MgAu [#141] | a learned potential, Reuss's bound at 300 K, on a structure that the potential relaxed and DFT didn't | Reuss bulk modulus at 300 K by a learned potential 88.6 GPa